Computed values

Ca2MgCu4Si3 (space group P-4m2) by DFT (r2SCAN) => field gradient Vzz (Ca) 1.35 ×10²¹ V/m², field gradient's asymmetry (Ca) 0.24, quadrupole coupling size (Ca) 1.34 MHz, highest NQR line (Ca) 0.285 MHz, field gradient Vzz (Mg) 0.94 ×10²¹ V/m², field gradient's asymmetry (Mg) 0.00
CH6F6N3P (space group R-3m) by r2SCAN+rVV10 => field gradient Vzz (C) 2.65 ×10²¹ V/m², field gradient's asymmetry (C) 0.00, field gradient Vzz (H) 3.64 ×10²¹ V/m², field gradient's asymmetry (H) 0.18, quadrupole coupling size (H) 0.252 MHz, highest NQR line (H) 0.200 MHz
CuSi (space group Immm, orthorhombic), at 2.5 GPa by DFT (PBEsol) => density of states within about 0.2 eV of the Fermi level 0.255 states/eV per atom, mean Fermi velocity 8.370 10⁵ m/s
AuCd-type NbPt, Nb 3d core level, reference: niobium, in space group 229 by DFT (r2SCAN) => binding energy from the Fermi level 203.20 eV, binding energy shift 0.90 eV, initial state part of the shift 0.99 eV, screening part of the shift -0.09 eV
CoGa3La (space group I4mm, tetragonal) by PET-OMat-S (machine-learned potential) (remark: without LO-TO splitting) => top optical phonon 256 cm⁻¹
AgInS5Zn3 (space group P1, triclinic), magnesium substitutional on indium (Mg(In)), 1a (0.5, 0.74, 0.2), allowed μ_i giving the lowest defect ΔH_f by r2SCAN with HSE06 band edges (remark: further charges may be stable) => formation energy with Fermi level in mid gap 0.12 eV
Mn2OSe (space group I-42d, tetragonal), cell parameters taken from Zn2OSe by PET-OMat-S (machine-learned potential) (remark: without LO-TO splitting) => top optical phonon 520 cm⁻¹
Ca3In4Ni4, film, in (001) orientation,, thickness ≈ 8 Å, indices referred to the ordered cell, Zn substituted for the outermost In by DFT (PBEsol) => mean distance to the nearest neighbour 2.597 Å, height between the outermost atoms 6.685 Å, distance from a replaced site to the nearest atom of the rest of the film 2.408 Å
AsBrCa3Cl2 (space group P4/mmm, tetragonal) by hybrid DFT (HSE06) => elastic constant C33 93.20 GPa, elastic constant C44 20.53 GPa, Poisson's ratio (Hill average) 0.225, longitudinal speed of sound in a polycrystal 5.024 km/s, transverse speed of sound in a polycrystal 2.994 km/s, elastic Debye temperature 323.8 K
Ca2Ge4Pt3Ti (space group P-4m2, tetragonal) by DFT (r2SCAN) => plasma frequency 3.58 eV, rms Fermi velocity 4.79 ×10⁵ m/s, resistivity times mean free path 19.3 ×10⁻¹⁶ Ω m², lowest plasma frequency 1.83 eV, highest plasma frequency 4.19 eV, resistivity times mean free path along best axis 14.4 ×10⁻¹⁶ Ω m²
Gd2OS2 (space group P21/c), at 600 K by DFT (r2SCAN) => lattice thermal conductivity within one 100 nm grain (a) 1.3 W/(m K), lattice thermal conductivity within one 100 nm grain (b) 1.7 W/(m K), lattice thermal conductivity within one 100 nm grain (c) 1.5 W/(m K)
fergusonite lutetium niobate, hydrogen interstitial defect (H(i)), at the defect's most favorable μ limit by r2SCAN with HSE06 band edges => formation energy with Fermi level at valence band top (charge +1) -1.69 eV, formation energy with Fermi level at valence band top (charge 0) 2.45 eV, formation energy with Fermi level at valence band top (charge -1) 6.22 eV
CaThCl6 (space group R-3) by r2SCAN+rVV10 => theoretical least direct gap 5.16 eV, theoretical band gap with spin-orbit coupling 5.04 eV
AuGeSb (space group F-43m, cubic) by MS2 => density of states within about 0.2 eV of the Fermi level 0.255 states/eV per atom, mean Fermi velocity 7.708 10⁵ m/s
CaCu2O4 (space group I41/a, tetragonal), (1 1 0) face, terminated by half a layer of Ca, with O beneath, from the bulk band edges by hybrid DFT (HSE06) => surface ionization energy 6.88 eV
MoFe5 (space group F-43m) by DFT (r2SCAN) => states at the Fermi level per eV per atom of its element (Mo 4d) 1.37, states at the Fermi level per eV per atom of its element (Fe 3d) 0.90